DFT results

Task: estimate the DFT (PBE) result for TiNbC2 (R-3m).
Answer: cell volume V (hexagonal axes) 128.6 Å³ and number of atoms in the cell 12

Q: What does PET-OMat-S (machine-learned potential) give for CuHfTiP3 (Pmm2)?
A: The cell volume V (Z = 1) is 93.50 Å³.

Task: estimate the SevenNet-l3i5 (machine-learned potential) result for BaSr2CdFe2O6 (Cm).
Answer: cell volume V 372.7 Å³, number of formula units Z 2 and volume per atom 15.53 Å³

Task: estimate the DFT (PBE) result for PtPdMg2 (C2/m).
Answer: cell volume V (Z = 2) 132.9 Å³

Task: estimate the r2SCAN meta-GGA result for Li2AgAuSnS4 (I222).
Answer: cell volume V (Z = 2) 394.4 Å³

Task: estimate the r2SCAN meta-GGA result for MnRhGa (P3m1).
Answer: cell volume V (6 atoms) 84.00 Å³

Task: estimate the DFT (PBEsol) result for MgZr2N3I (P4/mmm).
Answer: cell volume V (Z = 1) 106.2 Å³

Task: estimate the r2SCAN+D3(BJ) result for Bi2Te3 (C2/m).
Answer: cell volume V (10 atoms) 350.0 Å³